trigonal lead mercury zinc sulfide Pb<sub>2</sub>Hg<sub>3</sub>ZnS<sub>6</sub> (space group P3m1, no. 156) was studied in DFT-r2SCAN, where its unit-cell volume equals 333.1 Å³ and its number of formula units Z equals 1. BiSc3Te6 (space group Cm) was studied in r2SCAN+rVV10, where its cell volume V equals 636.2 Å³, its number of atoms in the cell equals 20 and its volume per atom equals 31.81 Å³. Within DFT-r2SCAN, Cd2Co3O8 (space group C2/m) is found to have a volume of the unit cell of 280.3 Å³ and a number of formula units Z of 2. Within rVV10, monoclinic Pt<sub>2</sub>SnS<sub>2</sub>TeSe<sub>3</sub> (space group Cm, no. 8) is found to have a unit cell volume of 417.8 Å³, a number of formula units Z of 2 and a volume per atom of 23.21 Å³. wurtzite gallium phosphide (space group P6<sub>3</sub>mc, no. 186) was studied in DFT-PBEsol, where its unit cell volume (Z = 2) equals 80.39 Å³. ZrS2 (space group P63mc) was studied in r2SCAN+D3(BJ), where its unit cell volume equals 138.1 Å³, its number of atoms in the cell equals 6 and its volume per atom equals 23.01 Å³. rhombohedral tantalum tungsten boride Ta<sub>2</sub>WB<sub>6</sub> (space group R-3m, no. 166) was studied in MACE-MPA-0 (machine-learned potential), where its unit cell volume (hexagonal axes, 27 atoms) equals 246.3 Å³. Within r2SCAN+U, triclinic potassium gadolinium molybdate is found to have a volume of the unit cell of 345.8 Å³ and a number of atoms in the cell of 24. monoclinic europium zinc aluminum phosphide EuZnAlP<sub>2</sub> (space group P2<sub>1</sub>/m, no. 11) was studied in SevenNet-l3i5 (machine-learned potential) (remark: doubtful: it relaxed to a cell whose proportions differ from the given one's by over 8%), where its volume of the conventional unit cell (Z = 2) equals 203.8 Å³. rhombohedral AgBa<sub>2</sub>O<sub>2</sub>Cl (space group R-3m, no. 166) was studied in r2SCAN+rVV10, where its volume of the conventional unit cell (hexagonal axes) equals 460.1 Å³, its number of atoms in the cell equals 18 and its volume per atom equals 25.56 Å³. Ba4AsCl5 (space group Immm) was studied in MACE-MPA-0 (machine-learned potential), where its unit cell volume (Z = 2) equals 745.5 Å³. rhombohedral Al<sub>3</sub>Ga<sub>2</sub>NP<sub>4</sub> (space group R3m, no. 160) was studied in GFN1-xTB (tight binding), where its cell volume V (hexagonal axes, 30 atoms) equals 600.9 Å³. Within DFT-r2SCAN, triclinic GaHg<sub>2</sub>CuTe<sub>2</sub>SeS (space group P1, no. 1) is found to have a cell volume of 218.3 Å³ and a number of formula units Z of 1. Within MACE-MPA-0 (machine-learned potential), tetragonal molybdenum dioxide is found to have a cell volume V of 73.19 Å³ and a number of formula units Z of 2. trigonal Ni<sub>3</sub>Ga<sub>2</sub>Al intermetallic (space group P-3m1, no. 164) was studied in DFT-r2SCAN, where its unit cell volume equals 71.04 Å³ and its number of formula units Z equals 1. Within optB88-vdW, BaO2 (space group Immm) is found to have a conventional cell volume (Z = 2) of 113.7 Å³. Within PET-MAD-S 1.6 (machine-learned potential), rhombohedral potassium niobium sulfide KNbS<sub>3</sub> (space group R3m, no. 160) is found to have a conventional cell volume (hexagonal axes) of 356.9 Å³, a number of formula units Z of 3 and a volume per atom of 23.80 Å³. tetragonal yttrium scandium gallium oxide Y<sub>2</sub>Sc<sub>2</sub>Ga<sub>2</sub>O (space group I4/mmm, no. 139) was studied in DFT-r2SCAN, where its conventional cell volume equals 283.8 Å³ and its number of formula units Z equals 2. tetragonal In<sub>3</sub>P<sub>2</sub>As (space group I-4m2, no. 119) was studied in GFN1-xTB (tight binding), where its unit cell volume (Z = 2) equals 324.5 Å³. Within PET-OMat-S (machine-learned potential), Cd3Zn2Se3TeS (space group Cm) is found to have a unit cell volume of 551.1 Å³ and a number of formula units Z of 2. Within DFT (LDA), rocksalt yttrium arsenide (space group Fm-3m, no. 225) is found to have a unit cell volume of 184.9 Å³, a number of formula units Z of 4 and a volume per atom of 23.11 Å³. orthorhombic Zn<sub>4</sub>SnS<sub>3</sub>Se<sub>2</sub> (space group Imm2, no. 44) was studied in DFT-HSE06, where its conventional cell volume equals 470.4 Å³ and its number of atoms in the cell equals 20. monoclinic lithium zirconate (space group C2/c, no. 15) was studied in DFT-PBEsol, where its volume of the conventional unit cell (Z = 4) equals 239.9 Å³ and its volume per atom equals 9.997 Å³. Within rSCAN, tetragonal TaPdRhAl intermetallic (space group I4/mmm, no. 139) is found to have a conventional cell volume (Z = 4) of 235.0 Å³.